Computed values

MgGa₂C₂ (No. 143) by r²SCAN → unit-cell volume 1126 Å³, number of formula units Z 15
P4S3Br2 (Cm) by r²SCAN+D4 → unit-cell volume (18 atoms) 559.8 Å³
MgYLuNi₉ (No. 160) by GGA-PBEsol → unit-cell volume (hexagonal axes, Z = 3) 474.2 Å³, volume per atom 13.17 Å³
LiSn (No. 10) by SevenNet-l3i5 (machine-learned potential) → unit-cell volume 125.1 Å³, number of atoms in the cell 6
CuPt-ordered Ga₂PAs by WC → unit-cell volume (hexagonal axes) 262.0 Å³, number of atoms in the cell 12, volume per atom 21.83 Å³
Li3SbS4 (I-42m) by r²SCAN+rVV10 → unit-cell volume (16 atoms) 325.1 Å³, volume per atom 20.32 Å³
Ta₃CuGe₂C (No. 227) by r²SCAN → unit-cell volume 1572 Å³, number of formula units Z 16
Fe₂Co₃NiSi₂ (No. 115) by r²SCAN → unit-cell volume 88.08 Å³, number of formula units Z 1
TmAu2 (I4/mmm) by OFR2 → unit-cell volume (6 atoms) 117.5 Å³
ZrNbCSi (P-3m1) by r²SCAN+D3(BJ)-ATM → unit-cell volume (Z = 2) 119.3 Å³
In₂Ga₃Sb₃As₂ (No. 160) by HSE → unit-cell volume (hexagonal axes) 865.0 Å³, number of formula units Z 3, volume per atom 28.83 Å³
In₂Ga₄O₉ (No. 12) by r²SCAN → unit-cell volume (Z = 4) 702.0 Å³